First-principles data

formula & symmetry & functional & result \\
\hline
(S₈)₃(AsI₃) & No. 160 & r2SCAN+rVV10 & unit-cell volume (hexagonal axes, 84 atoms) 2280 Å³ \\
chromium orthoniobate & No. 119 & GGA-PBEsol & unit cell volume 141.8 Å³; number of atoms in the cell 12 \\
Mg₂Zn₄Se₃Te₃ & No. 156 & r²SCAN & conventional cell volume (Z = 1) 323.9 Å³ \\
Ca₂Pt₄GaSi₃ & No. 115 & r²SCAN & cell volume (10 atoms) 176.7 Å³ \\
Sb₂STe₂ & No. 156 & PBE+D3(BJ) & volume of the conventional unit cell 427.0 Å³; number of formula units Z 3; volume per atom 28.47 Å³ \\
Zr4C3P & R-3m & r²SCAN & volume of the unit cell (hexagonal axes, Z = 3) 344.9 Å³ \\
NaLuHg₂O₄ & No. 15 & r²SCAN & conventional cell volume (32 atoms) 505.3 Å³; volume per atom 15.79 Å³ \\
Y2Rh2Ge & C2/c & r²SCAN & unit cell volume 396.2 Å³; number of atoms in the cell 20 \\
Li₁₀Rh₂H₇ & No. 123 & r²SCAN & volume of the unit cell (Z = 1) 187.7 Å³ \\
SrSnO2 & C2/c & r²SCAN & unit cell volume 273.0 Å³; number of formula units Z 4; volume per atom 17.06 Å³ \\
V2MoNiSi2 & R3m & GGA-PBEsol & cell volume (hexagonal axes, 18 atoms) 246.0 Å³ \\
CuAgO & No. 67 & MACE-MPA-0 (machine-learned potential) & unit-cell volume (12 atoms) 189.2 Å³ \\